{"formula": "BeCdSi2As4", "sg": "I-4", "xc": "PET-MAD-S 1.6+D3(BJ) (machine-learned potential)", "unit-cell volume (Z = 2) [Å³]": 336.8}